First-principles data

Au2BrI [P42cm] by HSE06+D3(BJ) → theoretical VBM–CBM gap 2.27 eV
YAlGe [Cmcm] by r2SCAN → theoretical VBM–CBM gap 0.00 eV